| Crystal | Symmetry | Functional | Remark | Result |
|---|---|---|---|---|
| tetragonal LuMg4La3 | P4/mmm, tetragonal | HSEsol | - | conventional cell volume (Z = 1) 234.7 Å³ |
| 1T-HfS2 | P-3m1, trigonal | LDA | - | conventional cell volume (Z = 1) 60.87 Å³ |
| trigonal Bi2Ba3TeO9 | P-3c1, trigonal | r2SCAN0 | - | volume of the conventional unit cell (Z = 2) 486.6 Å³; volume per atom 16.22 Å³ |
| hexagonal Al3CaBa2Si3 | P63/mcm, hexagonal | r²SCAN | - | cell volume 472.3 Å³; number of formula units Z 2 |
| W2Ru2CuNi3 | Fmmm | HSE06 | - | conventional cell volume (Z = 4) 401.8 Å³ |
| In2GaBAs4 | Pmm2 | MS1 | doubtful: the cell isn't fully relaxed | cell volume V (Z = 1) 184.0 Å³; volume per atom 23.00 Å³ |
| tetragonal AlBa3O4F | I4/mcm, tetragonal | r²SCAN | - | volume of the unit cell 601.9 Å³; number of atoms in the cell 36 |
| rhombohedral BiRbF6 | R-3, rhombohedral | r²SCAN | - | unit cell volume (hexagonal axes, 24 atoms) 401.8 Å³ |
| orthorhombic Ru2LaAsN | Cmcm, orthorhombic | r²SCAN | - | unit cell volume (Z = 4) 323.4 Å³ |
| W3In | P21/m | r²SCAN | - | conventional cell volume 890.4 Å³; number of formula units Z 12 |
| rhombohedral InAgSTe | R3m, rhombohedral | PBEsol | - | conventional cell volume (hexagonal axes, Z = 3) 270.7 Å³; volume per atom 22.56 Å³ |
| monoclinic Sn2Sb2Te4Se | Cm, monoclinic | PBEsol | - | cell volume V 564.7 Å³; number of atoms in the cell 18 |
| cubic Ir3ScB | Pm-3m, cubic | r²SCAN | - | unit cell volume 69.80 Å³; number of formula units Z 1 |
| tetragonal Pt3Hf2 | I4/mmm, tetragonal | SCAN+rVV10 | - | volume of the unit cell 169.3 Å³; number of formula units Z 2 |
| tetragonal Ru5Nb2Ti3 | P4/mmm, tetragonal | PBEsol | - | unit cell volume 146.4 Å³; number of atoms in the cell 10 |
| rhombohedral Sn4ZnSb5 | R3m, rhombohedral | r2SCAN+rVV10 | - | cell volume V (hexagonal axes, Z = 3) 1047 Å³ |
| cubic ReTe2 | Pa-3, cubic | LDA | - | unit cell volume 264.5 Å³; number of atoms in the cell 12 |
| Ca3Zn2Ga9 | Immm | r²SCAN | - | cell volume V 533.7 Å³; number of atoms in the cell 28 |
| trigonal Ga7InP8 | P3m1, trigonal | LDA | - | conventional cell volume (16 atoms) 323.7 Å³ |
| rhombohedral Al3PtWNb | R3m, rhombohedral | r²SCAN | - | conventional cell volume (hexagonal axes) 271.9 Å³; number of atoms in the cell 18 |
| orthorhombic Zn2Mg5Ca | Immm, orthorhombic | r²SCAN | - | volume of the unit cell 355.2 Å³; number of atoms in the cell 16 |
| trigonal Al2Co3Ge | P-3m1, trigonal | r2SCAN+rVV10 | - | conventional cell volume (6 atoms) 68.10 Å³ |
| monoclinic In2Tl2Rb3CsTe4 | Pm, monoclinic | OFR2 | - | cell volume V 494.8 Å³; number of formula units Z 1 |
| orthorhombic In2NiCu3Au2 | Amm2, orthorhombic | PBEsol | - | volume of the unit cell 239.7 Å³; number of atoms in the cell 16 |
| BaLaCuS3 | Pnma | r2SCAN+rVV10 | - | cell volume V (Z = 4) 564.5 Å³; volume per atom 23.52 Å³ |
| cinnabar-type CdTe | P3221 | LDA+U+SOC | - | conventional cell volume (Z = 3) 175.8 Å³ |
| triclinic BiB2O3F3 | P1, triclinic | HSE06 | - | unit cell volume (Z = 1) 111.9 Å³ |
| orthorhombic Sn2AuSr | Cmcm, orthorhombic | PET-MAD-S 1.6 (machine-learned potential) | - | unit-cell volume 444.4 Å³; number of formula units Z 4 |
| tetragonal SbTeI | P-4m2, tetragonal | r2SCAN+D4 | - | volume of the unit cell 447.1 Å³; number of formula units Z 4 |
| trigonal GeSiCSn | P3m1, trigonal | LDA | - | unit cell volume (Z = 2) 138.5 Å³ |
| tetragonal Ga2Rh3Fe | P4/mmm, tetragonal | r²SCAN | - | volume of the unit cell (Z = 1) 80.70 Å³ |
| Pb2MoO5 | C2/m | r²SCAN | - | conventional cell volume (32 atoms) 559.4 Å³; volume per atom 17.48 Å³ |